Calculated properties

Free carriers (electrons) in BiMg₂O₆Sc (#146) was studied in r2SCAN+SOC, where its highest power factor over relaxation time (with a coefficient of at least 100 microvolt per K, 600 K) equals 7.6 ×10¹⁰ W/(m K² s). Within HSE06+SOC, electrons in CdSb2 (I4122) is found to have a highest power factor over relaxation time (300 K) of 2.8 ×10¹⁰ W/(m K² s), a highest power factor over relaxation time (600 K) of 9.6 ×10¹⁰ W/(m K² s) and a highest power factor over relaxation time (900 K) of 19 ×10¹⁰ W/(m K² s). Electrons in K2NaInP2 (Ibam) was studied in HSE06+SOC, where its highest power factor over relaxation time (300 K) equals 7.6 ×10¹⁰ W/(m K² s), its highest power factor over relaxation time (600 K) equals 28 ×10¹⁰ W/(m K² s) and its highest power factor over relaxation time (900 K) equals 49 ×10¹⁰ W/(m K² s). Within r2SCAN+SOC, free carriers (electrons) in GaHf₂Pt₂Sb (#122) (remark: The undoped crystal's own electrons and holes change the coefficient by 10 μV/K or more up to 10¹⁸ per cm³ at 900 K, and the second set's often at heavier doping and lower temperature too. Those values hang on the gap, and on giving electrons and holes the same relaxation time. HSE06 gives these bands a gap of 1.20 eV) is found to have a highest power factor over relaxation time (300 K) of 12 ×10¹⁰ W/(m K² s), a highest power factor over relaxation time (600 K) of 30 ×10¹⁰ W/(m K² s) and a highest power factor over relaxation time (900 K) of 51 ×10¹⁰ W/(m K² s). Holes in Rb2C6O4Br2·2H2O (P21/c) was studied in HSE06+SOC, where its highest power factor over relaxation time (300 K) equals 15 ×10¹⁰ W/(m K² s), its highest power factor over relaxation time (600 K) equals 15 ×10¹⁰ W/(m K² s) and its highest power factor over relaxation time (900 K) equals 12 ×10¹⁰ W/(m K² s). Holes in DyCl3 (Cmcm) was studied in r2SCAN+SOC, where its highest power factor over relaxation time (300 K) equals 8.3 ×10¹⁰ W/(m K² s), its highest power factor over relaxation time (600 K) equals 20 ×10¹⁰ W/(m K² s) and its highest power factor over relaxation time (900 K) equals 32 ×10¹⁰ W/(m K² s). Within r2SCAN+SOC, free carriers (electrons) in CaSn₄Te₅ (#139) (remark: The undoped crystal's own electrons and holes change the coefficient by 10 μV/K or more up to 10¹⁹ per cm³ at 600 K and up to 10²⁰ at 900 K, and the second set's often at heavier doping and lower temperature too. Those values, of which some even have their sign reversed, hang on the gap, and on giving electrons and holes the same relaxation time. r2SCAN usually makes a gap too narrow. HSE06 gives these bands a gap of 0.32 eV) is found to have a highest power factor over relaxation time (with a coefficient of at least 100 microvolt per K, 300 K) of 6.3 ×10¹⁰ W/(m K² s). Within r2SCAN+SOC, free carriers (electrons) in F₆SnZr (#13) is found to have a highest power factor over relaxation time (300 K) of 9.2 ×10¹⁰ W/(m K² s), a highest power factor over relaxation time (600 K) of 17 ×10¹⁰ W/(m K² s) and a highest power factor over relaxation time (900 K) of 20 ×10¹⁰ W/(m K² s). Free carriers (electrons) in alpha-SSn was studied in HSE06+SOC, where its highest power factor over relaxation time (300 K) equals 12 ×10¹⁰ W/(m K² s), its highest power factor over relaxation time (600 K) equals 40 ×10¹⁰ W/(m K² s) and its highest power factor over relaxation time (900 K) equals 76 ×10¹⁰ W/(m K² s). Within r2SCAN+SOC, free carriers (electrons) in CdCu₂GeSeTe₃ (#8) (remark: The undoped crystal's own electrons and holes change the coefficient by 10 μV/K or more up to 10¹⁹ per cm³ at 300 K, up to 10¹⁹ at 600 K and up to 10²⁰ at 900 K, and the second set's often at heavier doping and lower temperature too. Those values hang on the gap, and on giving electrons and holes the same relaxation time. r2SCAN usually makes a gap too narrow. HSE06 gives these bands a gap of 0.52 eV) is found to have a highest power factor over relaxation time (with a coefficient of at least 100 microvolt per K, 300 K) of 2.2 ×10¹⁰ W/(m K² s) and a highest power factor over relaxation time (with a coefficient of at least 100 microvolt per K, 600 K) of 9.2 ×10¹⁰ W/(m K² s). Within HSE06+SOC, electrons in InGaTe3 (Cc) is found to have a highest power factor over relaxation time (300 K) of 12 ×10¹⁰ W/(m K² s), a highest power factor over relaxation time (600 K) of 35 ×10¹⁰ W/(m K² s) and a highest power factor over relaxation time (900 K) of 64 ×10¹⁰ W/(m K² s). Within r2SCAN+SOC, free carriers (electrons) in m-HfO₂ is found to have a highest power factor over relaxation time (300 K) of 7.2 ×10¹⁰ W/(m K² s), a highest power factor over relaxation time (600 K) of 21 ×10¹⁰ W/(m K² s) and a highest power factor over relaxation time (900 K) of 35 ×10¹⁰ W/(m K² s). Within HSE06+SOC, holes in Ba₃Hf₂Se₇ (#139) is found to have a highest power factor over relaxation time (with a coefficient of at least 100 microvolt per K, 300 K) of 4.6 ×10¹⁰ W/(m K² s). Holes in IO₄Tl (#88) was studied in r2SCAN+SOC, where its highest power factor over relaxation time (300 K) equals 17 ×10¹⁰ W/(m K² s), its highest power factor over relaxation time (600 K) equals 28 ×10¹⁰ W/(m K² s) and its highest power factor over relaxation time (900 K) equals 34 ×10¹⁰ W/(m K² s). Within r2SCAN+SOC, free carriers (electrons) in ordered Sn₀.₇₅Ge₀.₂₅O₂ (#71) is found to have a highest power factor over relaxation time (300 K) of 1.9 ×10¹⁰ W/(m K² s), a highest power factor over relaxation time (600 K) of 5.4 ×10¹⁰ W/(m K² s) and a highest power factor over relaxation time (900 K) of 9.7 ×10¹⁰ W/(m K² s). Within HSE06+SOC, holes in P₂Sr₄Te (#227) is found to have a highest power factor over relaxation time (300 K) of 11 ×10¹⁰ W/(m K² s), a highest power factor over relaxation time (600 K) of 13 ×10¹⁰ W/(m K² s) and a highest power factor over relaxation time (900 K) of 15 ×10¹⁰ W/(m K² s). Within r2SCAN+SOC, free carriers (electrons) in ordered Ga₀.₅Al₀.₅Sb (#160) (remark: The undoped crystal's own electrons and holes change the coefficient by 10 μV/K or more up to 10¹⁸ per cm³ at 900 K, and the second set's often at heavier doping and lower temperature too. Those values hang on the gap, and on giving electrons and holes the same relaxation time. r2SCAN usually makes a gap too narrow. HSE06 gives these bands a gap of 0.81 eV) is found to have a highest power factor over relaxation time (with a coefficient of at least 100 microvolt per K, 300 K) of 1.0 ×10¹⁰ W/(m K² s) and a highest power factor over relaxation time (with a coefficient of at least 100 microvolt per K, 600 K) of 27 ×10¹⁰ W/(m K² s). Holes in primitive-mixed CuAu Cu₂S₄SnZn was studied in r2SCAN+SOC (remark: The undoped crystal's own electrons and holes change the coefficient by 10 μV/K or more up to 10¹⁸ per cm³ at 300 K, up to 10²⁰ at 600 K and up to 10²⁰ at 900 K, and the second set's often at heavier doping and lower temperature too. Those values, of which some even have their sign reversed, hang on the gap, and on giving electrons and holes the same relaxation time. r2SCAN usually makes a gap too narrow. HSE06 gives these bands a gap of 0.98 eV), where its highest power factor over relaxation time (with a coefficient of at least 100 microvolt per K, 300 K) equals 14 ×10¹⁰ W/(m K² s). Free carriers (electrons) in AgCu₂PS₄ (#121) was studied in r2SCAN+SOC, where its highest power factor over relaxation time (300 K) equals 8.8 ×10¹⁰ W/(m K² s), its highest power factor over relaxation time (600 K) equals 26 ×10¹⁰ W/(m K² s) and its highest power factor over relaxation time (900 K) equals 43 ×10¹⁰ W/(m K² s). Within r2SCAN+SOC, holes in Pb2SiO4 (P-1) is found to have a highest power factor over relaxation time (300 K) of 6.5 ×10¹⁰ W/(m K² s), a highest power factor over relaxation time (600 K) of 11 ×10¹⁰ W/(m K² s) and a highest power factor over relaxation time (900 K) of 12 ×10¹⁰ W/(m K² s). Within r2SCAN+SOC, holes in rhombohedral BaCeO₃ (#167) is found to have a highest power factor over relaxation time (with a coefficient of at least 100 microvolt per K, 300 K) of 10 ×10¹⁰ W/(m K² s). Holes in CaAu2SnS4 (I222) was studied in r2SCAN+SOC, where its highest power factor over relaxation time (300 K) equals 4.1 ×10¹⁰ W/(m K² s), its highest power factor over relaxation time (600 K) equals 11 ×10¹⁰ W/(m K² s) and its highest power factor over relaxation time (900 K) equals 18 ×10¹⁰ W/(m K² s). Within HSE06+SOC, holes in AgLaSTe (#166) is found to have a highest power factor over relaxation time (with a coefficient of at least 100 microvolt per K, 600 K) of 9.1 ×10¹⁰ W/(m K² s). Within HSE06+SOC, free carriers (electrons) in Al₂BeN₄Si (#121) is found to have a highest power factor over relaxation time (300 K) of 5.6 ×10¹⁰ W/(m K² s), a highest power factor over relaxation time (600 K) of 19 ×10¹⁰ W/(m K² s) and a highest power factor over relaxation time (900 K) of 37 ×10¹⁰ W/(m K² s). Within HSE06+SOC, holes in Al₂Ca₄O₁₁Si₂ (#5) is found to have a highest power factor over relaxation time (300 K) of 42 ×10¹⁰ W/(m K² s), a highest power factor over relaxation time (600 K) of 57 ×10¹⁰ W/(m K² s) and a highest power factor over relaxation time (900 K) of 62 ×10¹⁰ W/(m K² s). Free carriers (electrons) in Ruddlesden-Popper Ba₂O₄Sn (#139) was studied in r2SCAN+SOC, where its highest power factor over relaxation time (with a coefficient of at least 100 microvolt per K, 900 K) equals 13 ×10¹⁰ W/(m K² s). Within HSE06+SOC, holes in CuN₇P₄ (#31) is found to have a highest power factor over relaxation time (300 K) of 18 ×10¹⁰ W/(m K² s), a highest power factor over relaxation time (600 K) of 27 ×10¹⁰ W/(m K² s) and a highest power factor over relaxation time (900 K) of 27 ×10¹⁰ W/(m K² s). Free carriers (electrons) in In₃Ru (#136) was studied in r2SCAN+SOC (remark: The undoped crystal's own electrons and holes change the coefficient by 10 μV/K or more up to 10¹⁹ per cm³ at 600 K and up to 10²⁰ at 900 K, and the second set's often at heavier doping and lower temperature too. Those values, of which some even have their sign reversed, hang on the gap, and on giving electrons and holes the same relaxation time. HSE06 gives these bands a gap of 0.56 eV), where its highest power factor over relaxation time (300 K) equals 16 ×10¹⁰ W/(m K² s), its highest power factor over relaxation time (600 K) equals 30 ×10¹⁰ W/(m K² s) and its highest power factor over relaxation time (900 K) equals 38 ×10¹⁰ W/(m K² s). Within HSE06+SOC, free carriers (electrons) in ordered Cd₀.₅Zn₀.₅Te (#8) is found to have a highest power factor over relaxation time (with a coefficient of at least 100 microvolt per K, 900 K) of 6.4 ×10¹⁰ W/(m K² s). Within HSE06+SOC, free carriers (electrons) in chalcopyrite AgAlS₂ is found to have a highest power factor over relaxation time (300 K) of 2.0 ×10¹⁰ W/(m K² s), a highest power factor over relaxation time (600 K) of 5.5 ×10¹⁰ W/(m K² s) and a highest power factor over relaxation time (900 K) of 9.9 ×10¹⁰ W/(m K² s). Electrons in Ba2BiAlO6 (Fm-3m) was studied in HSE06+SOC, where its highest power factor over relaxation time (300 K) equals 1.7 ×10¹⁰ W/(m K² s), its highest power factor over relaxation time (600 K) equals 4.8 ×10¹⁰ W/(m K² s) and its highest power factor over relaxation time (900 K) equals 8.6 ×10¹⁰ W/(m K² s). Holes in La₃NS₃ (#62) was studied in HSE06+SOC, where its highest power factor over relaxation time (300 K) equals 8.7 ×10¹⁰ W/(m K² s), its highest power factor over relaxation time (600 K) equals 12 ×10¹⁰ W/(m K² s) and its highest power factor over relaxation time (900 K) equals 15 ×10¹⁰ W/(m K² s).